Calculated properties

CaPd2As2 [P4/nmm] by r²SCAN -> avg. Bader charge (Ca) 1.46 e, avg. Bader charge (Pd) -0.41 e, avg. Bader charge (As) -0.32 e
UMn2 [Fd-3m] by r²SCAN -> avg. Bader charge (U) 0.51 e, avg. Bader charge (Mn) -0.25 e
Sc4Cu3Au2 [C2/m] by r²SCAN -> avg. Bader charge (Sc) 1.56 e, avg. Bader charge (Cu) -0.87 e, avg. Bader charge (Au) -1.81 e
Nd4S3Br6 [C2/c] by r²SCAN+rVV10 -> avg. Bader charge (Nd) 2.02 e, avg. Bader charge (S) -1.25 e, avg. Bader charge (Br) -0.72 e
LiAc2USe6 [R3] by r²SCAN+rVV10 -> avg. Bader charge (Li) 0.89 e, avg. Bader charge (Ac) 2.06 e, avg. Bader charge (U) 1.97 e, avg. Bader charge (Se) -1.16 e
ordered Cd0.75Zn0.25S [P-43m] by r²SCAN -> avg. Bader charge (Cd) 0.93 e, avg. Bader charge (Zn) 0.98 e, avg. Bader charge (S) -0.94 e
HfPt7Si2 [I4/mmm] by r²SCAN -> avg. Bader charge (Hf) 2.02 e, avg. Bader charge (Pt) -0.74 e, avg. Bader charge (Si) 1.58 e
TaRhIrAl [I-4m2] by r²SCAN -> avg. Bader charge (Ta) 1.50 e, avg. Bader charge (Rh) -1.21 e, avg. Bader charge (Ir) -2.15 e, avg. Bader charge (Al) 1.86 e
ZrMn5Al [Pnma] by r²SCAN -> avg. Bader charge (Zr) 1.35 e, avg. Bader charge (Mn) -0.38 e, avg. Bader charge (Al) 0.57 e
La2PdPtZn4 [Amm2] by r²SCAN -> avg. Bader charge (La) 1.45 e, avg. Bader charge (Pd) -1.06 e, avg. Bader charge (Pt) -1.41 e, avg. Bader charge (Zn) -0.11 e
CaMn4O8 [P-1] by r²SCAN+U -> avg. Bader charge (Ca) 1.66 e, avg. Bader charge (Mn) 1.89 e, avg. Bader charge (O) -1.15 e
BeMnPaO5 [C2/c] by r²SCAN+U -> avg. Bader charge (Be) 1.76 e, avg. Bader charge (Mn) 1.83 e, avg. Bader charge (Pa) 3.04 e, avg. Bader charge (O) -1.33 e
mercurous tungstate [C2/c] by r²SCAN -> avg. Bader charge (Hg) 0.65 e, avg. Bader charge (W) 3.05 e, avg. Bader charge (O) -1.09 e
Li3Pt2P [I41/amd] by r²SCAN -> avg. Bader charge (Li) 0.85 e, avg. Bader charge (Pt) -1.01 e, avg. Bader charge (P) -0.54 e
MgZn2O3 [Imm2] by r²SCAN -> avg. Bader charge (Mg) 1.73 e, avg. Bader charge (Zn) 1.26 e, avg. Bader charge (O) -1.42 e
SrBiS3 [P212121] by r²SCAN+rVV10 -> avg. Bader charge (Sr) 1.55 e, avg. Bader charge (Bi) 1.31 e, avg. Bader charge (S) -0.95 e
LiMg6ScO8 [P4/mmm] by r²SCAN -> avg. Bader charge (Li) 0.89 e, avg. Bader charge (Mg) 1.74 e, avg. Bader charge (Sc) 2.06 e, avg. Bader charge (O) -1.68 e
LaMgGa2 [Pnma] by r²SCAN -> avg. Bader charge (La) 1.42 e, avg. Bader charge (Mg) 1.41 e, avg. Bader charge (Ga) -1.42 e
Sc3VFe8 [R3m] by r²SCAN -> avg. Bader charge (Sc) 1.44 e, avg. Bader charge (V) 0.69 e, avg. Bader charge (Fe) -0.63 e
Y5Al3C4 [P4/mbm] by r²SCAN -> avg. Bader charge (Y) 1.69 e, avg. Bader charge (Al) 0.65 e, avg. Bader charge (C) -2.60 e
K6Fe3Br14 [P1] by r²SCAN+U+rVV10 -> avg. Bader charge (K) 0.85 e, avg. Bader charge (Fe) 1.37 e, avg. Bader charge (Br) -0.66 e
tantalum dioxide [I41/amd] by r²SCAN -> avg. Bader charge (Ta) 2.58 e, avg. Bader charge (O) -1.29 e
Na3Th2PuN6 [C2/m] by r²SCAN -> avg. Bader charge (Na) 0.84 e, avg. Bader charge (Th) 2.37 e, avg. Bader charge (Pu) 2.20 e, avg. Bader charge (N) -1.58 e
Hf3Nb2Ga3 [P63/mcm] by r²SCAN -> avg. Bader charge (Hf) 1.14 e, avg. Bader charge (Nb) 0.54 e, avg. Bader charge (Ga) -1.50 e